When Pr6N3S4Br (space group Pnma, #62) is calculated with r²SCAN, the V_zz(Br) is -4.14 ×10²¹ V/m², the Br-site field-gradient asymmetry parameter is 0.89, the absolute value of eQV_zz/h at the bromine nucleus is 30.9 MHz and the frequency of the uppermost Br NQR line is 17.4 MHz.

When Hf3Si2 (space group P4/mbm) is calculated with r²SCAN, the V_zz(Si) is 1.97 ×10²¹ V/m² and the Si-site field-gradient asymmetry parameter is 0.26.

When molybdenum chromium germanide (MoCr2Ge) (space group P42/mmc, #131) is calculated with r²SCAN, the V_zz(Mo) is 3.68 ×10²¹ V/m², the Mo-site field-gradient asymmetry parameter is 0.91, the absolute value of eQV_zz/h at the molybdenum nucleus is 1.96 MHz, the frequency of the uppermost Mo NQR line is 0.525 MHz, the V_zz(Cr) is -1.74 ×10²¹ V/m² and the Cr-site field-gradient asymmetry parameter is 0.55.

When Ca4PdIn intermetallic (space group C2/c, #15) is calculated with r²SCAN, the V_zz(Pd) is -11.4 ×10²¹ V/m², the Pd-site field-gradient asymmetry parameter is 0.14, the absolute value of eQV_zz/h at the palladium nucleus is 182 MHz, the frequency of the uppermost Pd NQR line is 54.4 MHz, the V_zz(In) is -6.78 ×10²¹ V/m² and the In-site field-gradient asymmetry parameter is 0.76.

When cesium potassium zinc hydride (CsKZnH4) (space group Cmcm, #63) is calculated with r²SCAN, the V_zz(Cs) is -9.90 ×10²¹ V/m², the Cs-site field-gradient asymmetry parameter is 0.27, the absolute value of eQV_zz/h at the cesium nucleus is 0.821 MHz, the frequency of the uppermost Cs NQR line is 0.175 MHz, the V_zz(K) is 3.21 ×10²¹ V/m² and the K-site field-gradient asymmetry parameter is 0.18.

When sodium bismuth zinc telluride (NaBiZnTe3) (space group P21/m, #11) is calculated with r²SCAN+rVV10, the V_zz(Na) is 0.44 ×10²¹ V/m², the Na-site field-gradient asymmetry parameter is 0.18, the absolute value of eQV_zz/h at the sodium nucleus is 1.10 MHz, the frequency of the uppermost Na NQR line is 0.554 MHz, the V_zz(Bi) is -6.74 ×10²¹ V/m² and the Bi-site field-gradient asymmetry parameter is 0.84.

When MnGeS3 (space group P21/c, #14) is calculated with r²SCAN+rVV10, the V_zz(Mn) is -3.62 ×10²¹ V/m², the Mn-site field-gradient asymmetry parameter is 0.61, the absolute value of eQV_zz/h at the manganese nucleus is 28.9 MHz, the frequency of the uppermost Mn NQR line is 8.16 MHz, the V_zz(Ge) is -2.45 ×10²¹ V/m² and the Ge-site field-gradient asymmetry parameter is 0.97.

We ran r²SCAN+U on calcium nickel iridium oxide (Ca2NiIrO6) (space group C2/m, #12) and found that its V_zz(Ca) is -2.82 ×10²¹ V/m², its Ca-site field-gradient asymmetry parameter is 0.43, its absolute value of eQV_zz/h at the calcium nucleus is 2.79 MHz, its frequency of the uppermost Ca NQR line is 0.586 MHz, its V_zz(Ni) is 0.53 ×10²¹ V/m² and its Ni-site field-gradient asymmetry parameter is 0.56.